Simulation summary

According to r2SCAN+U, UCu2LiCl8 (#2) has a conduction-band density-of-states effective mass of 3.0 m₀, a conduction band effective density of states Nc at 300 K of 1.3e+20 cm^-3, a gap to the next-higher conduction band in the same spin channel of 1.19 eV, a separation between Ec↑ and Ec↓ of 2.26 eV, a hole effective mass mh* of 4.0 m₀ and a m*_DOS,h of 4.0 m₀.

According to r²SCAN, UZnKN3 (#11) has a conduction-band density-of-states effective mass of 8.1 m₀, a conduction band effective density of states Nc at 300 K of 5.8e+20 cm^-3, a ΔE to next CB of 0.19 eV, a hole effective mass mh* of 1.6 m₀, a m*_DOS,h of 3.1 m₀ and an effective valence band density of states (300 K) of 1.4e+20 cm^-3.